Q: What does PBEsol+DMFT give for molybdenum manganese silicide (Mo2Mn3Si) in #166?
A: The Sommerfeld coefficient is 65.52 mJ/(mol K²).

Task: estimate the PBEsol+DMFT result for the (10-10) surface plane of intermetallic Sc2TiZn6 in #191 (6.4 Å slab).
Answer: Sommerfeld coefficient 36.936 mJ/(mol K²)

Task: estimate the r2SCAN meta-GGA result for rubidium americium tantalum oxide (Rb2AmTa2O7) in #139.
Answer: energy above the convex hull 0.0 meV per atom, E_coh per atom 6.21 eV/atom, DOS at EF 0.22 per eV per atom, γ_band 6.1 mJ/(mol K²), volumetric mass density 8.16 g/cm^3 and spin-orbit-corrected formation energy per atom -2.902 eV/atom

Q: What does r2SCAN meta-GGA give for Ca4Ge5Si2 in #10?
A: The energy above the convex hull is 67 meV per atom, the E_coh per atom is 3.87 eV/atom, the DOS at EF is 0.37 per eV per atom, the γ_band is 9.6 mJ/(mol K²) and the volumetric mass density is 3.92 g/cm^3.

Q: What does PBEsol+DMFT give for intermetallic Co4Ni in #12?
A: The Sommerfeld coefficient is 65.10 mJ/(mol K²).

Q: What does DFT (PBEsol) give for CoBi in P63/mmc?
A: The S(298.15 K) is 78.18 J/(mol K).

Task: estimate the r2SCAN meta-GGA result for CrCo3Ir12 in P4/mmm.
Answer: energy above the convex hull 40 meV per atom, E_coh per atom 6.48 eV/atom, DOS at EF 0.90 per eV per atom, γ_band 34.1 mJ/(mol K²), volumetric mass density 19.36 g/cm^3 and spin-orbit-corrected formation energy per atom -0.037 eV/atom

Task: estimate the r2SCAN meta-GGA result for SnTa4GeC2 in #187.
Answer: energy above the convex hull 82 meV per atom, E_coh per atom 7.23 eV/atom, DOS at EF 0.34 per eV per atom, γ_band 6.48 mJ/(mol K²), volumetric mass density 13.07 g/cm^3 and spin-orbit-corrected formation energy per atom -0.456 eV/atom

Q: What does r2SCAN meta-GGA give for intermetallic LuRhIn in #62?
A: The energy above the convex hull is 7 meV per atom, the E_coh per atom is 4.87 eV/atom, the DOS at EF is 0.44 per eV per atom, the γ_band is 3.09 mJ/(mol K²) and the volumetric mass density is 10.73 g/cm^3.

Q: What does PBEsol+DMFT give for a film with its surfaces parallel to the (10-10) planes of FeB2 (iron diboride) (slab thickness of about 10 Å)?
A: The Sommerfeld coefficient is 4.923 mJ/(mol K²).

Task: estimate the PET-MAD, harmonic, on a structure that the potential relaxed and DFT didn't result for Ga2WN4 in I-42d.
Answer: first phononic band gap edge ratio from a machine-learned interatomic potential (upper/lower, 1 when there is no gap) 1.04, zero-point vibrational energy (ZPVE) from a machine-learning interatomic potential 79.0 meV per atom and vibrational entropy at 298 K from a machine-learning potential 123.2 J/(mol K)

Q: What does r2SCAN meta-GGA give for Sr3Al3Ge2SbO14 in P321?
A: The isochoric heat capacity CV at T = 50 K is 69 J/(mol K), the isochoric heat capacity CV at T = 100 K is 177 J/(mol K), the isochoric heat capacity CV at T = 200 K is 324 J/(mol K), the isochoric heat capacity CV at T = 298 K is 414 J/(mol K), the isochoric heat capacity CV at T = 600 K is 520 J/(mol K) and the isochoric heat capacity CV at T = 1000 K is 552 J/(mol K).

Task: estimate the PBEsol+DMFT result for MoTa2CB2 in #6.
Answer: Sommerfeld coefficient 5.094 mJ/(mol K²)

Q: What does r2SCAN, harmonic, at constant volume give for intermetallic ZrNiAu in #107?
A: The molar heat capacity at constant volume at 298 K (harmonic, r²SCAN) is 72.0 J/(mol K).

Q: What does r2SCAN meta-GGA give for lanthanum yttrium germanide (LaYGe2) in #26?
A: The energy above the convex hull is 51 meV per atom, the E_coh per atom is 4.87 eV/atom, the DOS at EF is 0.54 per eV per atom, the γ_band is 5.04 mJ/(mol K²) and the volumetric mass density is 6.20 g/cm^3.

Task: estimate the r2SCAN+rVV10 result for PaHTeBr in #160.
Answer: energy above the convex hull 4 meV per atom, E_coh per atom 4.41 eV/atom, DOS at EF 0.55 per eV per atom, γ_band 5.16 mJ/(mol K²), volumetric mass density 7.33 g/cm^3 and spin-orbit-corrected formation energy per atom -1.113 eV/atom

Q: What does r2SCAN meta-GGA give for SrCaZnAsP in Cmc21?
A: The isochoric heat capacity CV at T = 50 K is 37.0 J/(mol K), the isochoric heat capacity CV at T = 100 K is 80.5 J/(mol K), the isochoric heat capacity CV at T = 200 K is 110.0 J/(mol K), the isochoric heat capacity CV at T = 298 K is 117.5 J/(mol K), the isochoric heat capacity CV at T = 600 K is 123.0 J/(mol K) and the isochoric heat capacity CV at T = 1000 K is 124.0 J/(mol K).

Q: What does r2SCAN meta-GGA give for lanthanum copper gallium germanide (La3CuGa3Ge2) in #189?
A: The energy above the convex hull is 136 meV per atom, the E_coh per atom is 4.23 eV/atom, the DOS at EF is 0.47 per eV per atom, the γ_band is 10.08 mJ/(mol K²) and the volumetric mass density is 6.82 g/cm^3.

Q: What does r2SCAN meta-GGA give for intermetallic Ti5Ni4Zn in #123?
A: The energy above the convex hull is 60 meV per atom, the E_coh per atom is 4.66 eV/atom, the DOS at EF is 0.82 per eV per atom, the γ_band is 19.3 mJ/(mol K²) and the volumetric mass density is 6.45 g/cm^3.

Q: What does r2SCAN+rVV10 give for stibnite Sb2S3 in Pnma?
A: The vibrational entropy at 50 K is 26.5 J/(mol K), the vibrational entropy at 100 K is 67.5 J/(mol K), the vibrational entropy at 200 K is 132.5 J/(mol K), the vibrational entropy at 298 K is 177.5 J/(mol K), the vibrational entropy at 600 K is 261.5 J/(mol K) and the vibrational entropy at 1000 K is 324.5 J/(mol K).
As measured, it has a standard entropy of 182 J/(mol K) (stibnite, 298.15 K).

Task: estimate the r2SCAN, harmonic result for titanium vanadium boride (TiVB2) in #38.
Answer: DFT (r2SCAN) vibrational entropy at T = 298 K 49.6 J/(mol K), largest vibrational wavenumber at the Brillouin-zone centre (r2SCAN, LO shift omitted) 784 cm^-1, frequency of the leading phonon instability in r²SCAN (negative, 0 if no mode is unstable) 0 cm^-1, min. optical phonon freq. at Γ (DFT-r2SCAN, neg. if imag.) 304 cm^-1, average phonon frequency ⟨ω⟩ calculated with r2SCAN 453 cm^-1 and r2SCAN zero-point vibrational energy 84.3 meV per atom

Task: estimate the r2SCAN meta-GGA result for Ti2WRh9 in R3m.
Answer: energy above the convex hull 7 meV per atom, E_coh per atom 6.07 eV/atom, DOS at EF 0.63 per eV per atom, γ_band 17.9 mJ/(mol K²), volumetric mass density 11.93 g/cm^3 and spin-orbit-corrected formation energy per atom -0.543 eV/atom

Task: estimate the r2SCAN meta-GGA result for Sc3Ru4In in R-3m.
Answer: energy above the convex hull 36 meV per atom, E_coh per atom 5.41 eV/atom, DOS at EF 0.74 per eV per atom, γ_band 14.00 mJ/(mol K²) and volumetric mass density 8.32 g/cm^3

Task: estimate the PBEsol+DMFT result for VTe2 (vanadium ditelluride) in #160.
Answer: Sommerfeld coefficient 17.841 mJ/(mol K²)